With r2SCAN, we obtain for U2N2BrCl [P4mm] (remark: the magnetic order is undecided) a total magnetic moment of 4.00 μB/formula unit. With r2SCAN+U+rVV10, we obtain for CrTl2Br4 [P4/mmm] a total magnetic moment per formula unit of 0.00 μB.